Computed values

compound & space group & method & frequency of the lowest Γ-point optical mode (negative values denote imaginary frequencies) [cm^-1] \\
\hline
Lu$_4$AgLi$_3$Se$_8$ & P$\bar{3}$m1, #164 & PET-OMat-S (machine-learned potential) & 36.53 \\